Simulation summary

We ran r²SCAN+D3(BJ) on double perovskite MoZnSr2O6 (space group I4/m) and found that its energy of formation is -2.6 eV/atom. When WAu3 (space group Pmmm) is calculated with SCAN (remark: doubtful: it includes the strain energy of another functional's geometry), the energy of formation is 0.3 eV/atom. We ran PET-MAD-S 1.6 (machine-learned potential) on ZrSc3In2Al2 intermetallic (space group I4mm) and found that its energy of formation is -0.5 eV/atom. We ran DFT (r2SCAN) on stishovite (silicon(IV) oxide) (space group P42/mnm) and found that its energy of formation is -2.9 eV/atom. In experiments on it, the formation enthalpy is -874.4 kJ/mol (stishovite, 298 K). We ran DFT (r2SCAN) on Ce3NCl3 (space group P21/m) and found that its energy of formation is -2.1 eV/atom. We ran DFT (LDA) on ordered InOI0.75Br0.25 (space group Cm) (remark: doubtful: it includes the strain energy of another functional's geometry) and found that its energy of formation is -1.4 eV/atom. We ran DFT (r2SCAN) on cerium thorium titanium oxide (CeThTi6O16) (space group Cm) and found that its energy of formation is -3.4 eV/atom. When Zr5C2N3 (space group I4/mmm) is calculated with MACE-MPA-0 (machine-learned potential), the energy of formation is -1.4 eV/atom. When silver copper oxide (AgCuO2) (space group Pmmm) is calculated with DFT (LDA), the energy of formation is -0.6 eV/atom. We ran rSCAN on Si2GeS6 (space group Fdd2) (remark: doubtful: it includes the strain energy of another functional's geometry) and found that its energy of formation is -0.6 eV/atom. When rubidium lead thulium bromide (RbPbTmBr6) (space group P312) is calculated with r²SCAN+rVV10, the energy of formation is -1.7 eV/atom. When Ti2CrRh5 intermetallic (space group Pbam) is calculated with DFT (r2SCAN), the energy of formation is -0.6 eV/atom. When Zr2VGa3 (space group R-3m) is calculated with DFT (r2SCAN), the energy of formation is -0.5 eV/atom. When GeWS2Se2 (space group C2/m) is calculated with r²SCAN+rVV10, the energy of formation is -0.4 eV/atom. We ran DFT-PBEsol on calcium niobium iron sulfide (Ca3NbFe2S9) (space group P-3m1) and found that its energy of formation is -0.9 eV/atom. We ran DFT (r2SCAN) on HfNbMn3Zn (space group P63mc) and found that its energy of formation is -0.1 eV/atom. We ran RPA@r²SCAN on ordered Mg0.5Zn0.5S (space group R3m) and found that its energy of formation is -1.4 eV/atom. When Zn2SbFe3O8 (space group R-3m) is calculated with DFT (r2SCAN), the energy of formation is -1.6 eV/atom. When potassium calcium cadmium antimonide (K2CaCdSb2) (space group P-4m2) is calculated with PET-MAD-S 1.6 (machine-learned potential), the energy of formation is -0.8 eV/atom. When La3Ni6Si2 (space group Im-3m) is calculated with DFT (r2SCAN), the energy of formation is -0.5 eV/atom. When W3O13P2 (space group P-62m) is calculated with DFT-PBEsol, the energy of formation is -2.2 eV/atom. When cesium copper ruthenium chloride (Cs2CuRuCl6) (space group P-3m1) is calculated with r²SCAN+rVV10, the energy of formation is -1.5 eV/atom. We ran hybrid DFT (HSE06) on Sc2HfSe4 (space group Cmmm) (remark: doubtful: it includes the strain energy of another functional's geometry) and found that its energy of formation is -1.7 eV/atom. We ran optB86b-vdW on Cs2AgBiBr6 (caesium silver bismuth bromide) (space group Fm-3m) and found that its energy of formation is -1.2 eV/atom. We ran MACE-MPA-0+D3(BJ) (machine-learned potential) on ordered Hf0.75Zr0.25Cl2 (space group Cm) (remark: doubtful: it relaxed to a cell whose proportions differ from the given one's by over 8%) and found that its energy of formation is -1.8 eV/atom. We ran hybrid DFT (HSE06) on ordered Sn0.75Si0.25O2 (space group C222) (remark: doubtful: it includes the strain energy of another functional's geometry) and found that its energy of formation is -1.8 eV/atom. When sodium magnesium chromium fluoride (NaMgCrF6) (space group P-31c) is calculated with r²SCAN+U, the energy of formation is -3.3 eV/atom. When C8H12O4 (space group P-1) is calculated with r²SCAN+rVV10, the energy of formation is -0.4 eV/atom. When Nb4W3Mo2 intermetallic (space group P-3m1) is calculated with DFT (r2SCAN), the energy of formation is -0.1 eV/atom. When Zr3RhPt2Al3 (space group P-62m) is calculated with DFT (r2SCAN), the energy of formation is -1.1 eV/atom. When SbSe2 (space group P-3m1) is calculated with r²SCAN+rVV10, the energy of formation is -0.2 eV/atom. When magnesium nickel cobalt oxide (MgNiCo3O8) (space group R3m) is calculated with r²SCAN+U, the energy of formation is -1.3 eV/atom.